At the isotropic Eliashberg theory in r²SCAN level, the scandium lead sulfide Sc$_3$PbS (Cmcm) shows an isotropic Migdal–Eliashberg critical temperature of 1.5 K.
According to LDA, Rb2Na2HgAs2 (R-3m) has a conduction-band effective mass of 0.23 m₀.
According to r²SCAN+rVV10, melt-quenched amorphous Si$_{0.7}$Al$_{0.22}$Ba$_{0.08}$O$_{0.83}$N$_{0.65}$ (remark: a learned potential made the glass) has a material density of 3.175 g/cm³, a Young's modulus of 145.367 GPa, a mean cation coordination number of 4.388, an average bond length of 1.910 angstrom and a formation energy relative to the pure elements of -2.163 eV atom⁻¹.
At the r²SCAN+rVV10 with HSE06 band edges level, Ge on B's site in h-BN (P63/mmc) (in the growth that favours it most) (remark: The perfect crystal gains by a distortion that a defect or a carrier set off in another calculation, so it is probably unstable at 0 K, and these numbers are for the undistorted form) shows a formation energy in the 0 charge state with the Fermi level at the valence band maximum of 3.87 eV and a formation energy in the -1 charge state with the Fermi level at the valence band maximum of 6.72 eV.
According to r2SCAN, YTaAl intermetallic (P4/nmm) has a Drude plasma frequency of 3.37 eV, a root-mean-square Fermi velocity of 4.49 ×10⁵ m/s, a product of electrical resistivity ρ and carrier mean free path λ of 21.3 ×10⁻¹⁶ Ω m², a plasma frequency along the direction where it is lowest of 1.38 eV, a largest principal plasma frequency of 4.01 eV and a product of bulk resistivity and mean free path (ρ$_{0λ}$) along the optimal axis of 15.5 ×10⁻¹⁶ Ω m².
At the r2SCAN level, the barium cerium chromium nitride BaCeCrN$_4$ (P2$_1$/m) shows a conduction-band density-of-states effective mass of 11 m₀, an effective density of states at the conduction band edge at room temperature of 8.8e+20 cm^-3, an energy of the next conduction band above the lowest one of 0.00 eV, a hole eff. mass of 2.6 m₀, a DOS effective mass m*$_{DOS}$ (holes) of 7.2 m₀ and an effective density of states in the valence band at room temperature of 4.8e+20 cm^-3.
At the r²SCAN+rVV10 level, La$_3$CuGeSe$_7$ (P6$_3$) shows an energy offset between the first and second valence bands of 0.00 eV.
At the PBEsol+DMFT level, NbRuAl intermetallic (Cmcm) (using the ZrRuAl cell parameters) shows a maximum long-time d-shell magnetic moment in the paramagnetic phase of 0.110 μ_B, a largest instantaneous d-shell magnetic moment of 1.717 μ_B and a m*/m$_{band}$ of 1.117.
According to r2SCAN, the titanium tungsten boride TiWB$_2$ (Pmc2$_1$) has an elastic shear modulus of 238 GPa, a Young's modulus of 562 GPa, a lateral contraction ratio ν of 0.18, a D$_{calc}$ of 10.3 g/cm³, a bulk modulus under hydrostatic loading of 294 GPa and a universal anisotropy index A^U of 0.05.
At the r²SCAN+rVV10 level, C$_{11}$H$_{15}$ClN$_4$ (P2$_1$) shows a hydrostatic pressure coefficient of the energy gap of 52.1 meV/GPa, a calculated hydrostatic deformation potential of the gap (dE_g/dlnV) of -0.67 eV, a calculated volume deformation potential of the minimum direct band gap of -0.69 eV and a bulk modulus under hydrostatic loading of 12.9 GPa.
According to r²SCAN+rVV10, BaGeS$_2$ (P2$_1$/c) has a D$_{calc}$ of 4.25 g/cm³.
According to r²SCAN+rVV10, RbPbP (P3m1) has a formation energy relative to the convex hull of 34 meV atom⁻¹, an atomization energy per atom of 2.87 eV atom⁻¹, a D$_{calc}$ of 5.46 g/cm³ and a formation energy with SOC of -0.351 eV atom⁻¹.
At the HSE06 with spin–orbit coupling level, InAsSb (Sb fraction 0.375)/InAsSb (Sb fraction 0.1875) grown on GaSb(001) (remark: a layer has next to no gap) shows a conduction band offset (InAs$_{0.8125}$Sb$_{0.1875}$ relative to InAs$_{0.625}$Sb$_{0.375}$) of -0.106 eV, a valence band offset (InAs$_{0.625}$Sb$_{0.375}$ relative to InAs$_{0.8125}$Sb$_{0.1875}$) of 0.195 eV, a calculated band gap E$_g$ of InAs$_{0.625}$Sb$_{0.375}$ of 0.022 eV and a calculated band gap E$_g$ of InAs$_{0.8125}$Sb$_{0.1875}$ of 0.111 eV.
At the r2SCAN level, GaPd2Dy (Pnma) shows a Dy 5d partial density of states at the Fermi level per eV per Dy atom of 0.71, a Pd 4d partial density of states at the Fermi level per eV per Pd atom of 0.21, a Ga 4s partial density of states at the Fermi level per eV per Ga atom of 0.069 and a Ga 4p partial density of states at the Fermi level per eV per Ga atom of 0.65.
According to r²SCAN+rVV10, the rubidium americium selenide RbAmSe$_2$ (R$\bar{3}$m) has a 11 component of the elastic stiffness tensor in Voigt notation of 68.6 GPa, a 12 component of the elastic stiffness tensor in Voigt notation of 18.4 GPa, a 13 component of the elastic stiffness tensor in Voigt notation of 24.6 GPa, a 33 component of the elastic stiffness tensor in Voigt notation of 59.1 GPa, a 44 component of the elastic stiffness tensor in Voigt notation of 22.8 GPa and a 14 component of the elastic stiffness tensor in Voigt notation of 10.3 GPa.
At the r²SCAN+rVV10 level, the manganese tin sulfide MnSnS$_3$ (Pnma) shows a Mn rms displacement from equilibrium along a, ⟨u_a²⟩^(1/2), at 298 K of 0.129 angstrom, an RMS atomic displacement (Mn, b axis, 298 K) of 0.086 angstrom, a Mn c-axis RMS displacement at 298 K of 0.096 angstrom, a Sn rms displacement from equilibrium along a, ⟨u_a²⟩^(1/2), at 298 K of 0.164 angstrom, an RMS atomic displacement (Sn, b axis, 298 K) of 0.125 angstrom and a Sn c-axis RMS displacement at 298 K of 0.184 angstrom.